Computed values

NpNi2Si2 in I4/mmm; SevenNet-0 (machine-learned potential); volume of the conventional unit cell (Z = 2) 146.4 Å³
orthorhombic Ti2Fe in Cmcm; HSE06; cell volume V (Z = 4) 168.3 Å³
BeZn4S3Te2 in R3m; PBEsol; conventional cell volume (hexagonal axes, Z = 3) 646.3 Å³
cubic Ag3NbS4 in P-43m; PBEsol; unit cell volume (8 atoms) 209.0 Å³
orthorhombic HfTaN2 in Pbcm; r2SCAN; cell volume 177.1 Å³; number of formula units Z 4
orthorhombic Mo2AlRh in Cmmm; PBEsol; cell volume V (Z = 2) 116.3 Å³; volume per atom 14.54 Å³
trigonal MgCdZn2O4 in P3m1; PBE; unit cell volume 214.7 Å³; number of formula units Z 2
TiFe2Al in Fm-3m; WC; cell volume V 193.0 Å³; number of formula units Z 4
orthorhombic ZrTiGe2 in Pmn2_1; PW91; conventional cell volume 142.8 Å³; number of formula units Z 2
hexagonal SrMg2Ag3 in P6/mmm; r2SCAN; unit cell volume 136.7 Å³; number of atoms in the cell 6
GaAlP2 in P3m1; PBE; volume of the conventional unit cell 250.4 Å³; number of formula units Z 3
fluorite-type PtSn2 in Fm-3m; PBEsol; volume of the conventional unit cell (12 atoms) 270.6 Å³
1:2 ordered perovskite Ba3MgTa2O9; optB88-vdW; volume of the conventional unit cell 207.4 Å³; number of formula units Z 1; volume per atom 13.83 Å³
trigonal ScPd2In2 in P-3m1; r2SCAN; unit cell volume 99.51 Å³; number of atoms in the cell 5
tetragonal WIr2Co in I4/mmm; HSE06; unit cell volume (Z = 2) 111.2 Å³
La2O2(CN2) in Fmmm; r2SCAN+rVV10; volume of the unit cell (28 atoms) 443.0 Å³
orthorhombic CuPtSbS3 in P2_12_12_1; r2SCAN+rVV10; unit cell volume (Z = 4) 463.9 Å³; volume per atom 19.33 Å³
orthorhombic PdSe2 in Pbca; rVV10; volume of the unit cell (Z = 4) 254.3 Å³
CdSnO2 in Cmc21; LDA (remark: doubtful: it relaxed to a cell whose proportions differ from the given one's by over 8%); unit-cell volume 228.2 Å³; number of atoms in the cell 16
rutile SnO2 in P4_2/mnm; PET-OMat-S+D3(BJ) (machine-learned potential); cell volume V (Z = 2) 74.52 Å³; volume per atom 12.42 Å³
hexagonal Au2Cu3In in P-6m2; SOGGA; cell volume (Z = 1) 91.14 Å³
trigonal La4ZrN4 in P-3m1; r2SCAN; unit cell volume 169.7 Å³; number of atoms in the cell 9
cubic Ti in Fm-3m; revPBE; volume of the conventional unit cell 70.83 Å³; number of atoms in the cell 4
monoclinic Na2In2OSe3 in C2; HISS; unit-cell volume (16 atoms) 408.7 Å³